DFT results

[HSE] cubic NaTaO₃ [Pm3̄m, #221]: unit cell volume = 61.21 Å³, number of formula units Z = 1, volume per atom = 12.24 Å³
[r²SCAN] Ga2Al2PAs3 [Fmm2]: unit cell volume = 710.1 Å³, number of formula units Z = 4, volume per atom = 22.19 Å³
[GGA-PBEsol] VNbCB [P3m1, #156]: unit cell volume (4 atoms) = 41.12 Å³, volume per atom = 10.28 Å³
[optB88-vdW] MoPt₃Cu₂ [P4/mmm, #123]: unit cell volume = 86.61 Å³, number of formula units Z = 1
[r²SCAN] Fe₂TiSi [F4̄3m, #216]: unit cell volume (Z = 4) = 202.9 Å³
[r2SCAN+rVV10] Ru₂AgP₃ [P2₁/m, #11]: unit cell volume = 1065 Å³, number of formula units Z = 12
[MACE-MPA-0+D3(BJ) (machine-learned potential)] ZrCl3Br [Pmn21]: unit cell volume (Z = 2) = 348.7 Å³
[LDA] RhTeBr [P3m1]: unit cell volume (3 atoms) = 70.36 Å³, volume per atom = 23.45 Å³
[HSE06+D3] Zn2BeH2F4 [C2]: unit cell volume = 216.7 Å³, number of formula units Z = 2
[r²SCAN] ZnIn₄P₄Se [R3m, #160]: unit cell volume (hexagonal axes, 30 atoms) = 757.9 Å³
[HISS] CdInPS [R3m, #160]: unit cell volume (hexagonal axes, Z = 3) = 301.9 Å³
[r²SCAN] K₂Pd₃Se₄ [Fmmm, #69]: unit cell volume = 933.7 Å³, number of atoms in the cell = 36
[r²SCAN] CaZrO₃ [Cmcm, #63]: unit cell volume (20 atoms) = 252.7 Å³
[HSE] Pd₂B [Pnnm, #58]: unit cell volume (Z = 2) = 75.34 Å³, volume per atom = 12.56 Å³
[GFN1-xTB (tight binding)] Ti₂TaVC₄ [C2/m, #12]: unit cell volume (Z = 2) = 138.6 Å³
[r²SCAN] In2Ga2Ge [P4/mbm]: unit cell volume = 224.2 Å³, number of atoms in the cell = 10, volume per atom = 22.42 Å³
[r2SCAN+rVV10] LiPdH₂F₈ [P1̄, #2]: unit cell volume = 127.4 Å³, number of atoms in the cell = 12
[GGA-PBE] TaTiC₂ [P4/mmm, #123]: unit cell volume = 42.99 Å³, number of formula units Z = 1
[GGA-PBE] Sr₂TiRuO₆ [P4/mmm, #123]: unit cell volume = 122.8 Å³, number of atoms in the cell = 10
[r²SCAN] GdAg₃In₂ [R3m, #160]: unit cell volume (hexagonal axes) = 390.2 Å³, number of atoms in the cell = 18, volume per atom = 21.68 Å³
[r²SCAN] Tc2Si [Pnma]: unit cell volume (Z = 4) = 166.0 Å³
[HSE] Cd₃Be₅S₄Se₄ [P3m1, #156]: unit cell volume (Z = 1) = 313.3 Å³
[SCAN+rVV10] KAgCl₃ [C2/c, #15]: unit cell volume = 522.1 Å³, number of atoms in the cell = 20
[GGA-PBEsol] La₂YCd₃ [P3̄m1, #164]: unit cell volume = 165.8 Å³, number of formula units Z = 1